Cs3UCl6 (P21/c) by r2SCAN+U shifted to the HSE06 gap → direct absorption edge (α = 1 μm⁻¹) 3.17 eV, calculated blueshift of the absorption onset from the bandgap 0.23 eV, direct absorption edge (α = 10 μm⁻¹) 3.31 eV, direct optical absorption coefficient α at λ = 589 nm 0.00 per μm, ideal solar cell efficiency for a 0.5 μm thick absorber with direct absorption only 2.2 %